First-principles data

compound & symmetry & system & theory & result \\
\hline
O6P2Pd & Pmna, orthorhombic & - & r2SCAN meta-GGA & energy above hull 0.0 meV/atom; cohesive energy 4.97 eV/atom; density 3.59 g/cm³ \\
Cd3SeTe2 & Imm2, orthorhombic & (130) facet & r2SCAN+rVV10 & surface energy 0.47 J/m² \\